Tb2Ni2Cd3 (Cmmm), (010) surface / learned potential, on a structure that it relaxed and DFT didn't / adsorption energy of H by a learned potential, on a structure that it relaxed and DFT didn't 0.24 eV / adsorption energy of CH3 by a learned potential, on a structure that it relaxed and DFT didn't 0.91 eV / adsorption energy of H less that of CH3 by a learned potential, on a structure that it relaxed and DFT didn't -0.68 eV